DFT results

According to PBE, cubic nickel diarsenide has an average DOS within approximately ±0.4 eV of the Fermi level of 0.292 states/eV per atom. According to r²SCAN, ZnBe3Te4 [P-43m] has a m*_DOS,e of 0.309 m_e, a lightest principal electron mass of 0.34 m_e, an effective electron mass mn* in the direction of largest mass of 0.34 m_e, a vertical energy gap from the conduction band edge to the next band up of 0.23 eV, a density of states effective mass of holes mdh of 1.57 m_e and a lowest hole effective mass in any crystal direction of 0.473 m_e. At the PBE level, ScInN2 [#160] (+1.5% [11-20] uniaxial strain) shows a calculated band gap Eg of 1.1 eV. At the GFN1-xTB (tight binding) level, In2GaAlN4 [Cm] (+2% uniaxial strain along [100]) shows a strain energy Es of 1.799 meV atom⁻¹ and a uniaxial stress (tension positive) of 1.966 GPa.